According to r2SCAN+rVV10, Mg2TeS (R3m) has a first-order pressure coefficient of the electronic gap of 34.1 meV/GPa, a calculated V(dE_g/dV) of -1.59 eV, a calculated dE_g^dir/d ln V of -1.59 eV and a bulk modulus of 46.5 GPa. At the DFT (r2SCAN) level, trigonal Ta2MgO6 (No. 150) (T = 300 K) shows an upper cut-off frequency enclosing 50% of the integrated spectral thermal conductivity κ(ω) for 100 nm grains of 78 cm⁻¹ and an upper cut-off frequency enclosing 90% of the integrated spectral thermal conductivity κ(ω) for 100 nm grains of 224 cm⁻¹. At the DFT (r2SCAN) level, tetragonal InNi9Zr2 (No. 123) (remark: metallic, and in good metals electrons carry most of the heat) shows a bulk-to-shear modulus ratio of 2.25, a longitudinal sound velocity of 5.70 km/s, a transverse elastic wave velocity v_t of 3.01 km/s, a Debye sound velocity v_D of 3.36 km/s, a Debye temperature θ_D of 429 K and a glass limit of κ_lat of 1.2 W m⁻¹ K⁻¹. According to DFT (PBEsol), K3MnCl5 (I4/mcm) has a VRH shear modulus G of 8.09 GPa, a polycrystalline Young's modulus (Hill) of 20.61 GPa, an elastic tensor component C11 of 22.13 GPa, an elastic tensor component C12 of 8.78 GPa, an elastic tensor component C13 of 12.91 GPa and an elastic tensor component C33 of 25.10 GPa. According to hybrid DFT (HSE06), orthorhombic In4NAs3 (No. 38) has an atomic volume of 24.8 Å³/atom. At the DFT (r2SCAN) level, orthorhombic Ir2CoCr (No. 63) shows a compression modulus of 234 GPa. According to DFT (r2SCAN), tetragonal ZrAmBa2O6 (No. 123) has a magnitude of the Am spin magnetic moment with spin-orbit coupling of 4.29 μB. According to DFT (r2SCAN), BaAu4Ge2 (C2/m) has an EFG asymmetry parameter η at the Ba site of 1, a Ba NQCC (absolute value) of 21.3 MHz, a highest nuclear quadrupole resonance frequency of barium of 12.3 MHz, a Ge-site V_zz of 8.18 ×10²¹ V/m² and an EFG asymmetry parameter η at the Ge site of 0.05. At the DFT (PBEsol) level, monoclinic Ni3Pt4Ru2Fe3 (No. 10) (remark: not the ground state) shows a ΔE_f of -0.05 eV atom⁻¹. According to DFT (r2SCAN), Ag2ZnI4 (Aem2) (remark: doubtful: it includes the strain energy of another functional's geometry) has a ΔE_f of -0.58 eV atom⁻¹. According to r2SCAN+rVV10, trigonal In2Ge2O5 (No. 164) has an electron effective mass m* of 0.20 m0. At the hybrid DFT (HSE06) level, a (12-1) slab of y-Y2Si2O7 (top layer 2 O, then 2 O and O, from the bulk band edges) shows a surface electron affinity (EA) of 2.49 eV. According to DFT (r2SCAN), monoclinic Pt2Pd3Sc4 (No. 12) has a bare intraband plasma frequency ħω_p of 3.81 eV, a minimum unscreened plasma energy over polarizations of 3.44 eV, a position of the lowest plasmon resonance of 11.47 eV, a plasmonic quality factor −ε_1/ε_2 at 633 nm of 0.18, a solar absorptance α_s (opaque) of 44 % and a luminous transmittance T_lum for a 10 nm thin film of 37 %. According to r2SCAN+rVV10, a (100) slab of orthorhombic Ag2GeSe2S (No. 36) (top layer Se, then Ag) has a tensile surface stress τ averaged over in-plane directions of 0.4 N/m. According to r2SCAN+rVV10, orthorhombic Sm2Te3 (No. 62) has a compression modulus of 57 GPa. At the r2SCAN with HSE06 band edges level, a vanadium vacancy defect in alpha-V2Zn2O7 (growth conditions most conducive to defect formation) (remark: further charges may be stable) shows a formation energy for E_F in the middle of the band gap of 5.56 eV. According to r2SCAN with HSE06 band edges, a cobalt-for-barium substitution in orthorhombic Ba4B2ON4 (No. 64) (8f position, fractional coordinates 0, 0.19, 0.31, synthesis conditions most favouring the defect) has a formation energy in the -3 charge state with the Fermi level at the valence band maximum of 12.37 eV. At the hybrid DFT (HSE06) level, the (010) surface of BaCuO2 (Cmcm) (ending in Ba over 2 O, from the bulk band edges) shows a VBM depth below vacuum of 3.78 eV. At the DFT (r2SCAN) level, LiAgTa2O6 (R3) (remark: doubtful: two programs disagree under PBEsol) shows a total (electronic + ionic) dielectric constant of 53.3. According to r2SCAN+rVV10, the (011) surface of Zr3SiN (Cmcm) has an E_vac − E_F of 3.66 eV. At the rev-vdW-DF2 level, rhombohedral Al2Ga3AsSb4 (No. 160) (-0.8% [0001] uniaxial strain) shows a density of states within about 0.2 eV of the Fermi energy of 0.044 states/eV per atom. According to r2SCAN shifted to the HSE06 gap+SOC, RbTl3Br4 (Cmmm) has a calculated absorption threshold measured from the band-gap energy of 0.05 eV, a direct absorption edge (α = 10 μm⁻¹) of 3.65 eV, an absorption coefficient at 589 nm from direct transitions of 0.00 per μm and an ideal solar cell efficiency for a 0.5 μm thick absorber with direct absorption only of 6.9 %. At the r2SCAN+rVV10 level, monolayer antimonene on TiN(100) shows an unrelaxed work of separation W_sep of 0.609 J/m², a height of the monolayer above the substrate surface of 3.09 Å, a work function Φ of the contact of 2.82 eV and a vacuum level (VL) shift due to the added sheet of 0.920 eV. At the HISS level, D019 InNi3 shows a density of states within about 0.2 eV of the Fermi energy of 0.236 states/eV per atom, an electron spin polarization in an energy window around E_F of -9.92 % and a maximum spin magnetic moment on a single atom of 0.815 μB. At the DFT (r2SCAN) level, monoclinic Ga4Cu2Ca3 (No. 12) shows a resistivity–mean free path product along the worst axis of 26.0 ×10⁻¹⁶ Ω m². At the hybrid DFT (HSE06) level, triclinic AuHo3O6 (No. 2) (remark: 4f levels left out) shows a calculated band gap of 3.56 eV. According to rVV10, Al2Fe3Si3O12 garnet (remark: in its own antiferromagnetic order) has a magnetic moment of 0.00 Bohr magnetons per atom. According to DFT (r2SCAN), a neutral Hf-on-V antisite in Hf2V3Rh (R-3m) (24-atom cell) has a density of states within about 0.4 eV of the Fermi energy of 0.838 states/eV per atom. At the r2SCAN+SOC level, negative charge carriers (e⁻) in chalcopyrite GaLiTe2 (No. 122) shows a Seebeck coefficient at 600 K and a carrier concentration of 1e+18 cm⁻³ of -680 μV K⁻¹, a Seebeck coefficient at 600 K and a carrier concentration of 1e+19 cm⁻³ of -482 μV K⁻¹, a Seebeck coefficient at 600 K and a carrier concentration of 1e+20 cm⁻³ of -290 μV K⁻¹ and a Seebeck coefficient at 600 K and a carrier concentration of 1e+21 cm⁻³ of -128 μV K⁻¹. At the r2SCAN+rVV10 level, orthorhombic SrBa2Te3 (No. 71) shows a Ba-site V_zz of -0.87 ×10²¹ V/m², an EFG asymmetry parameter η at the Ba site of 0.88, a Ba NQCC (absolute value) of 4.97 MHz, a highest nuclear quadrupole resonance frequency of barium of 2.78 MHz, a Sr-site V_zz of 1.45 ×10²¹ V/m² and an EFG asymmetry parameter η at the Sr site of 0.49. At the r2SCAN+rVV10 level, amorphous Hf51Al33Zr16 oxide (remark: a learned potential made the glass) shows a material density of 7.146 g/cc, a tensile modulus of 155.258 GPa, an average cation coordination number of 5.840, an average bond distance of 2.037 Å and an energy of formation from the elements of -3.559 eV atom⁻¹. According to hybrid DFT (HSE06), PbGeO3 (R-3) has a calculated direct gap E_g^dir of 4.09 eV, a calculated energy gap including spin-orbit interaction of 3.72 eV and a calculated spin-orbit-corrected direct band-gap energy of 3.95 eV. In the lab, PbGeO3 (phase not stated) shows an optical gap of 3.94 eV (powder, nanostructure, flower-like microstructures of nanorods 100-300 nm wide, optical absorption edge).